First-principles data

Within r2SCAN+rVV10, RbCo2O3(TeO3) in R3 is found to have a cell volume V (hexagonal axes, 30 atoms) of 449.7 Å³.
Sn3Ir2NiSc2La in Amm2, orthorhombic was studied in r2SCAN meta-GGA, where its unit cell volume equals 358.7 Å³, its number of formula units Z equals 2 and its volume per atom equals 19.93 Å³.
Within r2SCAN+SOC, SnTiHf in I4mm, tetragonal is found to have a unit cell volume (Z = 2) of 119.8 Å³.
Ta5Sn in Cmmm was studied in GGA-PBEsol, where its unit cell volume (12 atoms) equals 217.2 Å³.
Within r2SCAN meta-GGA, Nb2FeNiSi2 in Pmc21 is found to have a volume of the unit cell (Z = 2) of 162.5 Å³.
Within HSE06+D3(BJ), C10H10Cl2HgN6O2 in P-1, triclinic is found to have a unit cell volume (Z = 1) of 346.5 Å³ and a volume per atom of 11.18 Å³.
Within r2SCAN+rVV10, C4H3ClO4 in P21/c is found to have a volume of the unit cell of 566.9 Å³ and a number of formula units Z of 4.
PbCoFeCr in F-43m, cubic was studied in DFT-LDA, where its volume of the unit cell equals 207.7 Å³ and its number of atoms in the cell equals 16.
cubic perovskite HgCsF3 was studied in GGA-PBE, where its volume of the conventional unit cell equals 102.0 Å³ and its number of atoms in the cell equals 5.
Within r2SCAN+SOC, HgLaSi in I41md, tetragonal is found to have a cell volume V (12 atoms) of 296.0 Å³ and a volume per atom of 24.67 Å³.
Within MACE-MPA-0 (machine-learned potential), GeHfSn2O8 in P-4m2 is found to have a unit cell volume of 332.4 Å³, a number of formula units Z of 1 and a volume per atom of 27.70 Å³.
Mo2AlFe5O12 in R3, rhombohedral was studied in r2SCAN+U, where its cell volume V (hexagonal axes, Z = 3) equals 625.2 Å³ and its volume per atom equals 10.42 Å³.
discandium trisulfide in R-3, rhombohedral was studied in AM05, where its volume of the conventional unit cell (hexagonal axes) equals 638.3 Å³ and its number of formula units Z equals 6.
Hf2CN in R-3m, rhombohedral was studied in r2SCAN+rVV10, where its volume of the unit cell (hexagonal axes, 12 atoms) equals 143.8 Å³ and its volume per atom equals 11.98 Å³.
Within r2SCAN meta-GGA, Sc2Y2La in P4/mbm, tetragonal is found to have a unit cell volume (Z = 2) of 314.7 Å³ and a volume per atom of 31.47 Å³.
La6CoPtIn2 in P-1 was studied in r2SCAN meta-GGA, where its cell volume equals 327.3 Å³, its number of atoms in the cell equals 10 and its volume per atom equals 32.73 Å³.